First-principles data

When the (20-21) surface plane of Mn2SrSb2 (space group P-3m1) (terminated by a half layer of Sr, with Mn beneath, from the bulk band edges) is calculated with r²SCAN+rVV10, the surface ionization potential is 3.28 eV. We ran r2SCAN on the (010) surface plane of RhInCa2O6 (space group P2_1/c) (O-terminated, with O beneath, from the bulk band edges) and found that its surface ionization potential is 5.53 eV. When the (001) surface of Hg2SnS2Br2 (space group P21/c) (ending in S over Hg, Hg (out of HgBr2) and S, from the bulk band edges) is calculated with HSE06, the surface ionization potential is 6.32 eV. When the (10-10) surface plane of As4Se3S3 (space group P31m) is calculated with r²SCAN+rVV10, the surface ionization potential is 5.53 eV. When the (110) surface plane of indium monoantimonide-I is calculated with r2SCAN, the surface ionization potential is 4.73 eV. Experiment gives it a surface ionisation energy of 4.77 eV (single crystal, (110) face, photoelectric threshold). We ran r²SCAN+D3(BJ) on a two-dimensional crystal of TeSe2 (space group R-3m) (3 monolayers) and found that its surface ionization potential is 5.64 eV. When the (010) surface plane of NaAlF4 (sodium aluminum tetrafluoride) (space group Cmcm) (Na-terminated, with 2 F beneath, from the bulk band edges) is calculated with HSE06, the surface ionization potential is 9.52 eV. We ran HSE06 on the (010) surface of In3GaP3Sb (space group Amm2) (16.7 Å film) and found that its surface ionization potential is 4.86 eV. We ran HSE06 on the (102) surface plane of AgBSe2 (space group I-42d) (Se-terminated, with Ag2B2Se2 beneath, from the bulk band edges) and found that its surface ionization potential is 5.79 eV. We ran r²SCAN+U on the (100) surface plane of double perovskite MoCoBa2O6 (O-terminated, with 2 Ba beneath, from the bulk band edges) and found that its surface ionization potential is 3.64 eV. When the (111) surface plane of altaite (lead monotelluride) (terminated by a half layer of Pb, with Te beneath, from the bulk band edges) is calculated with HSE06, the surface ionization potential is 4.30 eV. When PbTe (Fm-3m) is measured, the surface ionisation energy is 5 eV (sum of gap and electron affinity). We ran HSE06 on the (100) surface plane of NbCa6O8 (space group Fm-3m) (O-terminated, with Ca4O2 beneath, from the bulk band edges) and found that its surface ionization potential is 1.99 eV. When the (031) surface plane of VPaO5 (space group Pbcm) is calculated with r2SCAN, the surface ionization potential is 7.14 eV. When the (010) surface of GaAl4P2Sb3 (space group Cm) (6.2 Å film) is calculated with HSE03, the surface ionization potential is 5.44 eV. We ran HSE06 on the (001) surface plane of Cd4CsAs3 (space group P4/mmm) (terminated by a half layer of Cs, with As beneath, from the bulk band edges) and found that its surface ionization potential is 2.12 eV. We ran r²SCAN+rVV10 on the (010) surface plane of Cd2SSe (space group Pmmn) (11.0 Å thick film) and found that its surface ionization potential is 5.30 eV. We ran HSE06 on the (100) surface plane of CuRb2Br2Cl2 (space group Cmce) (Br-terminated, with Rb beneath, from the bulk band edges) and found that its surface ionization potential is 6.30 eV. We ran HSE06@PBE on a two-dimensional crystal of Sb4Se3Te3 (space group Cm) (1 ML) (remark: doubtful) and found that its surface ionization potential is 5.31 eV. We ran HSE06 on the (10-10) surface of Sr3CrTi2O9 (space group P-3m1) (ending in half a plane of O over SrTiO, from the bulk band edges) and found that its surface ionization potential is 7.21 eV. We ran HSE06 on the (100) surface plane of Zn3CdSe4 (space group P-4m2) (CdZnSe2-terminated, with Zn2Se2 beneath, from the bulk band edges) and found that its surface ionization potential is 6.20 eV. When the (11-1) surface of Cu2SiTe3 (space group Cc) (ending in 2 Cu over Te, from the bulk band edges) is calculated with HSE06, the surface ionization potential is 5.07 eV. We ran r²SCAN+rVV10 on the (001) surface plane of GdRbTe4 (space group P4/nbm) (terminated by a half layer of Rb, with 2 Te beneath, from the bulk band edges) (remark: The ionisation energy lies outside the usual range, so it may be wrong) and found that its surface ionization potential is 1.47 eV. When the (100) surface plane of VCuAg2Te4 (space group P-42m) (terminated by a half layer of Ag, with 2 Te beneath, from the bulk band edges) is calculated with r²SCAN+rVV10, the surface ionization potential is 4.21 eV. We ran HSE06 on the (110) surface plane of monoclinic silicon diphosphate (O-terminated, with a half layer of O, O, PO, PO, a half layer of O and O beneath, from the bulk band edges) and found that its surface ionization potential is 12.06 eV.